Computed values

NbPdAl2 in P4/mmm, No. 123
functional: DFT-r2SCAN
E_hull: 70 meV atom⁻¹
E_coh per atom: 5.07 eV per atom
DOS at EF: 0.35 per eV per atom
bare electronic specific heat coefficient γ: 3.36 mJ/(mol K²)
density: 6.82 g/cc

Ca2MgAg3 in P-3m1
functional: DFT-r2SCAN
E_hull: 40 meV atom⁻¹
E_coh per atom: 2.65 eV per atom
DOS at EF: 0.51 per eV per atom
bare electronic specific heat coefficient γ: 7.14 mJ/(mol K²)
density: 5.19 g/cc

SrCaMgP2 in Cmc21
functional: r2SCAN+rVV10
phonon contribution to the entropy (T = 50 K): 12.0 J/(mol K)
phonon contribution to the entropy (T = 100 K): 43.0 J/(mol K)
phonon contribution to the entropy (T = 200 K): 103.5 J/(mol K)
phonon contribution to the entropy (T = 298 K): 147.0 J/(mol K)
phonon contribution to the entropy (T = 600 K): 230.0 J/(mol K)
phonon contribution to the entropy (T = 1000 K): 292.5 J/(mol K)

Y2ZnRuO6 in P2_1/m, No. 11
functional: PET-OMat, harmonic, on a structure that the potential relaxed and DFT didn't
edge ratio ν_high/ν_low of the lowest-lying vibrational band gap predicted by an ML potential (1 for a gapless spectrum): 1
MLIP zero-point energy E_ZPE: 59.5 meV atom⁻¹
vibrational contribution to the entropy at T = 298 K (ML potential): 203 J/(mol K)

YScMg in Cmcm
functional: DFT-r2SCAN
E_hull: 35 meV atom⁻¹
E_coh per atom: 3.33 eV per atom
DOS at EF: 0.81 per eV per atom
bare electronic specific heat coefficient γ: 5.70 mJ/(mol K²)
density: 3.27 g/cc

NiAuIn2 in P-3m1
functional: PBEsol+DMFT
Sommerfeld constant: 4.216 mJ/(mol K²)

ZnAl2GeN4 in Pmn2_1, No. 31
functional: first-order quasi-harmonic phonons in HSE06 (with r2SCAN's k-mesh correction)
mean linear thermal expansivity αV/3 at room temperature from HSE06: 3.6 10⁻⁶/K
linear expansion coefficient α averaged over 300–1000 K with the HSE06 hybrid functional: 5.3 10⁻⁶/K
mode-averaged Gruneisen parameter ⟨γ⟩ from HSE06 at room temperature: 0.86
HSE06 thermal pressure coefficient at room temperature: 2.12 MPa/K
Reuss bound on the bulk modulus at room temperature calculated with the HSE06 hybrid functional: 194.3 GPa
isobaric molar heat capacity at room temperature using the HSE06 hybrid functional: 130.4 J/(mol K)

Ti3AuN in Pm-3m, No. 221, +2% equibiaxial strain in (001)
functional: PBEsol+DMFT
Sommerfeld constant: 23.490 mJ/(mol K²)